Computed values

hcp palladium (space group P6$_{3}$/mmc) / DFT-PBEsol / conventional cell volume (2 atoms) 29.32 Å³ / volume per atom 14.66 Å³